Simulation summary

Ta4Ni3 (space group P6/mmm) by EAM (force field) -> conventional cell volume (Z = 1) 103.1 Å³